DFT results

## C6Cs2FeHgN6 (Fm-3m)
r2SCAN+rVV10 results
unit-cell volume: 1247 Å³
number of atoms in the cell: 64

## C3Cr2Ta4 (P3m1)
DFT (r2SCAN) results
unit cell volume: 112.3 Å³
number of formula units Z: 1
volume per atom: 12.48 Å³

## CaCuSb (P63/mmc)
DFT (r2SCAN) results
cell volume V (Z = 2): 140.2 Å³
volume per atom: 23.36 Å³

## hexagonal P4O10 (R3c)
BLYP results
unit-cell volume (hexagonal axes, Z = 6): 1746 Å³
volume per atom: 20.78 Å³

## AsBiGa2 (R3m)
DFT (LDA) results
unit cell volume (hexagonal axes): 315.8 Å³
number of formula units Z: 3
volume per atom: 26.32 Å³

## O6Pd2Ti (P-31m)
MACE-MPA-0+D3(BJ) (machine-learned potential) results
unit cell volume: 95.02 Å³
number of formula units Z: 1
volume per atom: 10.56 Å³

## LaO2 (P42/mnm)
WC results
unit cell volume (6 atoms): 97.14 Å³
volume per atom: 16.19 Å³

## Na2SrHf2N4 (R-3m)
DFT (r2SCAN) results
volume of the unit cell (hexagonal axes, Z = 3): 429.8 Å³
volume per atom: 15.92 Å³

## LaY (R-3m)
DFT-PBE results
volume of the unit cell (hexagonal axes): 207.1 Å³
number of atoms in the cell: 6

## AgPO3 (R3)
DFT-PBE results
cell volume V (hexagonal axes): 1075 Å³
number of atoms in the cell: 45

## BiCr2GdO6 (Pmn21)
DFT (r2SCAN) results
volume of the unit cell: 227.8 Å³
number of formula units Z: 2
volume per atom: 11.39 Å³

## CoPtTe4 (C2/m)
r2SCAN+rVV10 results
unit cell volume: 285.1 Å³
number of formula units Z: 2

## stishovite (O2Si)
SevenNet-l3i5 (machine-learned potential) results
unit cell volume: 48.25 Å³
number of formula units Z: 2
volume per atom: 8.042 Å³

## Mn2NbAl (Fm-3m)
DFT (r2SCAN) results
cell volume (Z = 4): 240.6 Å³

## Al2CdN4Si (Cmc21)
r2SCAN+rVV10 results
unit cell volume: 355.2 Å³
number of atoms in the cell: 32

## CoHfRuZr (F-43m)
MACE-MPA-0 (machine-learned potential) results
volume of the conventional unit cell: 267.5 Å³
number of atoms in the cell: 16
volume per atom: 16.72 Å³

## AlBInN3 (P3m1)
MACE-MPA-0 (machine-learned potential) results
volume of the unit cell (Z = 1): 64.02 Å³

## BeMg3Te4 (Cm)
DFT-PBEsol results
unit cell volume (16 atoms): 483.3 Å³

## W5TiN6 (P3m1)
DFT (r2SCAN) results
volume of the conventional unit cell: 140.8 Å³
number of formula units Z: 1
volume per atom: 11.74 Å³

## CTaV2 (P63/mmc)
DFT (r2SCAN) results
volume of the unit cell: 101.9 Å³
number of atoms in the cell: 8

## Ge2Pt2STe (P21)
DFT (r2SCAN) results
unit cell volume: 229.1 Å³
number of formula units Z: 2

## ordered Ge0.75Si0.25O2 (C2/m)
DFT-PBEsol results
cell volume V: 216.3 Å³
number of atoms in the cell: 24
volume per atom: 9.011 Å³

## Ga5InN7Sc (R3m)
DFT (r2SCAN) results
unit cell volume (hexagonal axes): 519.8 Å³
number of atoms in the cell: 42

## Pb7S3Se3Te (R3m)
DFT (r2SCAN) results
conventional cell volume (hexagonal axes, Z = 3): 1215 Å³

## Mo6Ta (R-3)
DFT (r2SCAN) results
volume of the unit cell (hexagonal axes): 334.5 Å³
number of formula units Z: 3
volume per atom: 15.93 Å³

## chalcopyrite BeN2Si
PET-OMAD-S (machine-learned potential) results
unit cell volume (Z = 4): 133.4 Å³

## Ge2In3 (R-3m)
optB88-vdW results
unit-cell volume (hexagonal axes, 15 atoms): 381.2 Å³

## W2NbSb (P42/mmc)
DFT (r2SCAN) results
cell volume: 137.0 Å³
number of atoms in the cell: 8

## NiPrSi2 (Cmcm)
DFT-PBE results
unit cell volume (Z = 4): 282.1 Å³

## BaSi2Te6Zn (P1)
HSEsol results
volume of the unit cell (Z = 1): 321.8 Å³

## MnO6PoSr (P312)
DFT (r2SCAN) results
unit cell volume (Z = 1): 127.8 Å³

## Cr5MnSi2 (P-4m2)
DFT (r2SCAN) results
unit-cell volume (Z = 1): 92.56 Å³
volume per atom: 11.57 Å³